First-principles data

According to r2SCAN+SOC, CsAuBr2F (space group I4/mmm, no. 139) has a magnitude of the valence-band spin splitting of 0.00 meV, a k-linear spin-splitting coefficient of the valence band of 0.00 eV Å, a magnitude of the conduction-band spin splitting of 0.00 meV and a SOC-induced spin-splitting parameter α (conduction band) of 0.00 eV Å. According to r2SCAN+SOC, Al10Si2O19 (space group Pm, no. 6) has a magnitude of the valence-band spin splitting of 0.00 meV and a magnitude of the conduction-band spin splitting of 0.00 meV. At the r2SCAN+SOC level, C11H6Li2N6O (space group Ima2, no. 46) shows a magnitude of the valence-band spin splitting of 0.00 meV and a magnitude of the conduction-band spin splitting of 0.00 meV. According to r2SCAN+SOC, C17H12ClNO5 (space group P-1, no. 2) has a magnitude of the valence-band spin splitting of 0.00 meV, a k-linear spin-splitting coefficient of the valence band of 0.00 eV Å, a magnitude of the conduction-band spin splitting of 0.00 meV and a SOC-induced spin-splitting parameter α (conduction band) of 0.00 eV Å. According to r2SCAN+SOC, Tl(HF)2(AsF6) (space group C2/m, no. 12) has a magnitude of the valence-band spin splitting of 0.00 meV, a k-linear spin-splitting coefficient of the valence band of 0.00 eV Å, a magnitude of the conduction-band spin splitting of 0.00 meV and a SOC-induced spin-splitting parameter α (conduction band) of 0.00 eV Å. At the r2SCAN+SOC level, orthorhombic Ca2Si (space group Pnma) shows a magnitude of the valence-band spin splitting of 0.00 meV, a k-linear spin-splitting coefficient of the valence band of 0.00 eV Å, a magnitude of the conduction-band spin splitting of 0.00 meV and a SOC-induced spin-splitting parameter α (conduction band) of 0.00 eV Å. At the r2SCAN+SOC level, AgGaCr2O8·2H2O (space group P-1) shows a magnitude of the valence-band spin splitting of 0.00 meV, a k-linear spin-splitting coefficient of the valence band of 0.00 eV Å, a magnitude of the conduction-band spin splitting of 0.00 meV and a SOC-induced spin-splitting parameter α (conduction band) of 0.00 eV Å. At the r2SCAN+SOC level, Rb3TlW2S8 (space group P-3m1, no. 164) shows a magnitude of the valence-band spin splitting of 0.00 meV, a k-linear spin-splitting coefficient of the valence band of 0.00 eV Å, a magnitude of the conduction-band spin splitting of 0.00 meV and a SOC-induced spin-splitting parameter α (conduction band) of 0.00 eV Å. At the r2SCAN+SOC level, Cs2La2TeS3 (space group P3m1, no. 156) shows a magnitude of the valence-band spin splitting of 0.00 meV and a magnitude of the conduction-band spin splitting of 0.00 meV. According to r2SCAN+SOC, C15H9NO4 (space group P-1, no. 2) has a magnitude of the valence-band spin splitting of 0.00 meV, a k-linear spin-splitting coefficient of the valence band of 0.00 eV Å, a magnitude of the conduction-band spin splitting of 0.00 meV and a SOC-induced spin-splitting parameter α (conduction band) of 0.00 eV Å. According to r2SCAN+SOC, Ca2H3B5O11 (space group C2, no. 5) has a magnitude of the valence-band spin splitting of 1 meV and a magnitude of the conduction-band spin splitting of 0.00 meV. According to r2SCAN+SOC, MgNbRuIn (space group F-43m, no. 216) has a magnitude of the valence-band spin splitting of 0.00 meV, a magnitude of the conduction-band spin splitting of 0.00 meV and a SOC-induced spin-splitting parameter α (conduction band) of 0.11 eV Å. At the r2SCAN+SOC level, K2AgSbCl6 (space group P-1) shows a magnitude of the valence-band spin splitting of 0.00 meV, a k-linear spin-splitting coefficient of the valence band of 0.00 eV Å, a magnitude of the conduction-band spin splitting of 0.00 meV and a SOC-induced spin-splitting parameter α (conduction band) of 0.00 eV Å. According to r2SCAN+SOC, Ca2TaN3 (space group Cmc2_1, no. 36) has a magnitude of the valence-band spin splitting of 6 meV and a magnitude of the conduction-band spin splitting of 150 meV. According to r2SCAN+SOC, Sc3SI4Br3 (space group P3m1) has a magnitude of the valence-band spin splitting of 0.00 meV, a k-linear spin-splitting coefficient of the valence band of 0.05 eV Å and a magnitude of the conduction-band spin splitting of 0.00 meV. According to r2SCAN+SOC, Rb2SrP2O6 (space group C2/m, no. 12) has a magnitude of the valence-band spin splitting of 0.00 meV, a k-linear spin-splitting coefficient of the valence band of 0.00 eV Å, a magnitude of the conduction-band spin splitting of 0.00 meV and a SOC-induced spin-splitting parameter α (conduction band) of 0.00 eV Å. At the r2SCAN+SOC level, AgAsSe2 (space group R-3, no. 148) shows a magnitude of the valence-band spin splitting of 0.00 meV, a k-linear spin-splitting coefficient of the valence band of 0.00 eV Å, a magnitude of the conduction-band spin splitting of 0.00 meV and a SOC-induced spin-splitting parameter α (conduction band) of 0.00 eV Å. At the r2SCAN+SOC level, LaAl3H12 (space group R-3m, no. 166) shows a magnitude of the valence-band spin splitting of 0.00 meV, a k-linear spin-splitting coefficient of the valence band of 0.00 eV Å, a magnitude of the conduction-band spin splitting of 0.00 meV and a SOC-induced spin-splitting parameter α (conduction band) of 0.00 eV Å. According to r2SCAN+SOC, HgZnS2 (space group P-4m2) has a magnitude of the valence-band spin splitting of 2 meV, a k-linear spin-splitting coefficient of the valence band of 0.19 eV Å and a magnitude of the conduction-band spin splitting of 0.00 meV. At the r2SCAN+SOC level, BaAg2GeTe3Se (space group P1, no. 1) shows a magnitude of the valence-band spin splitting of 120 meV and a magnitude of the conduction-band spin splitting of 84 meV. At the r2SCAN+SOC level, RbAlF4 (space group I4/mcm) shows a magnitude of the valence-band spin splitting of 0.00 meV, a k-linear spin-splitting coefficient of the valence band of 0.00 eV Å, a magnitude of the conduction-band spin splitting of 0.00 meV and a SOC-induced spin-splitting parameter α (conduction band) of 0.00 eV Å. At the r2SCAN+SOC level, SrTiGeO5 (space group P21/c) shows a magnitude of the valence-band spin splitting of 0.00 meV, a k-linear spin-splitting coefficient of the valence band of 0.00 eV Å, a magnitude of the conduction-band spin splitting of 0.00 meV and a SOC-induced spin-splitting parameter α (conduction band) of 0.00 eV Å. According to r2SCAN+SOC, LuZn3As3 (space group P6_3/mmc, no. 194) has a magnitude of the valence-band spin splitting of 0.00 meV, a k-linear spin-splitting coefficient of the valence band of 0.00 eV Å, a magnitude of the conduction-band spin splitting of 0.00 meV and a SOC-induced spin-splitting parameter α (conduction band) of 0.00 eV Å. According to r2SCAN+SOC, NH4Li2Be2F7 (space group Pnma, no. 62) has a magnitude of the valence-band spin splitting of 0.00 meV, a k-linear spin-splitting coefficient of the valence band of 0.00 eV Å, a magnitude of the conduction-band spin splitting of 0.00 meV and a SOC-induced spin-splitting parameter α (conduction band) of 0.00 eV Å.